Crystal & Space group & System & Theory & Remark & Result \\
\hline
Mg3N2 & R-3c & (10-11) surface, ending in half a plane of Mg over N, Mg and Mg, from the bulk band edges & HSE06 & - & surface electron affinity (EA) 2.63 eV \\
monoclinic Pb$_8$MnFe$_2$F$_{24}$ & P2$_1$/c, monoclinic & - & r²SCAN+U & - & average partial charge on lead by Bader partitioning 1.63 e; average partial charge on manganese by Bader partitioning 1.68 e; average partial charge on iron by Bader partitioning 2.13 e; average partial charge on fluorine by Bader partitioning -0.79 e \\
tetragonal Cs$_2$TiClBr$_5$ & I4mm, tetragonal & - & HSE06 & - & heat of formation -1.78 eV/atom \\
monoclinic LiTl$_2$TaS$_4$ & C2, monoclinic & - & r²SCAN+rVV10 & - & electron occupation of the 6s subshell per thallium atom 1.9; DOS-weighted average of E − E$_{VBM}$ over occupied Tl 6s states -4.01 eV; electron occupation of the 6p subshell per thallium atom 0.9; electron occupation of the 5d subshell per tantalum atom 3.6; electron occupation of the 3p subshell per sulfur atom 4.6; DOS-weighted average of E − E$_{VBM}$ over occupied S 3p states -2.13 eV \\
orthorhombic MgNi$_2$Ge & Cmcm, orthorhombic & - & r2SCAN & - & CIE 1976 lightness 78; CIE a* -2; yellowness (b*) 11; chroma C* 11 \\
HT-clinoenstatite MgSiO$_3$ & - & Si-on-Mg antisite (Si$_{\mathrm{Mg}}$), Wyckoff position 4e at (0, 0.1, 0.25) & HSE06 & further charges may be stable & E(+2/0) - E$_{VBM}$ 4.53 eV; E$_{CBM}$ - E(+2/0) 2.06 eV \\
Zr$_3$AlN(010) on top of cubic ZnS(110) & - & - & r²SCAN+rVV10 & - & minimum atom–atom distance between film and substrate 2.60 Å; interfacial dipole energy -0.48 eV \\
Cs4SrSn3Se9 & R3 & neutral Cs vacancy (8-fold site), 34-atom cell & rSCAN & - & net magnetic moment of the simulation cell (spin only) 1 μ_B; largest on-site spin moment 0.155 μ_B \\
Sr3Pd8Cu & R3m & - & r2SCAN & - & plasma frequency 2.91 eV; √⟨v_F²⟩ 3.48 ×10⁵ m/s; product of resistivity and mean free path 21.5 ×10⁻¹⁶ Ω m²; lowest free-carrier plasma energy 2.61 eV; highest plasma frequency ω$_p$ in any direction 3.06 eV; resistivity–mean free path product along the best axis 20.2 ×10⁻¹⁶ Ω m² \\
Ti(TeO3)2 & P21/c & - & r2SCAN & - & bulk modulus B$_0$ 42 GPa \\
ZnSnP$_2$(110) on top of ZnSnAs$_2$(110) & - & - & r²SCAN+rVV10 & - & interface separation work (W$_{sep}$) 1.73 J/m^2; d$_{min}$ across the interface 2.37 Å; dipole at the interface 0.10 eV \\
R-3m Ba3P2O8(0001) on R-3m Sr3V2O8(0001) & - & - & r²SCAN+rVV10 & - & interface separation energy 1.43 J/m^2; minimum atom–atom distance between film and substrate 2.71 Å; interfacial dipole energy -0.254 eV \\
orthorhombic Zr$_6$CoPt$_2$ & Amm2, orthorhombic & - & r2SCAN & - & unscreened Drude plasma energy 2.62 eV; minimum principal-axis bare plasma energy ħω_p,min 1.80 eV; lowest plasmon energy 14.71 eV; −ε′/ε″ (633 nm) 0.07; solar energy absorption of an opaque layer 38 %; T$_{vis}$ of a 10 nm film 21 % \\
TlBaMnCl5 & C2/c & - & r²SCAN+U+rVV10 & - & volume per atom 33.6 Å³/atom \\
a-Al$_{0.9}$Nb$_{0.1}$O$_{1.6}$/GaN interface & - & - & r²SCAN with hybrid band edges & a learned potential made the glass; this method failed a lab check: barrier for electrons & conduction band offset of the insulator with respect to the semiconductor 2.44 eV \\
monoclinic Na$_2$PdIn$_2$O$_6$ & C2/m, monoclinic & - & r²SCAN + SOC & - & spin-orbit-induced spin splitting in the valence band 0.00 meV; k-linear spin-splitting coefficient of the valence band 0.00 eV Å; energy separation of the spin-split conduction bands 0.00 meV; spin-splitting coefficient α for conduction electrons 0.00 eV Å \\